First-principles data

Crystal & Symmetry & System & Method & Plasma energy of the free electrons [eV] \\
\hline
tetragonal Cd$_{2}$Mg$_{4}$Y$_{2}$Te & I4/mmm & - & r²SCAN, from the optical spectrum & 4.86 \\
rhombohedral Th$_{3}$YC$_{2}$ & R3m & wavelength: 633, thickness: 10 & PBEsol, from the optical spectrum & 3.22 \\